DFT results

DFT-HSE06 gives CaGaSiH (P3m1) a theoretical smallest direct gap of 1.812 eV. GW (G₀W₀@PBE) predicts that wurtzite germanium carbide (+2% equibiaxial strain in (0001), other strain components zero) has a theoretical smallest direct gap of 3.248 eV.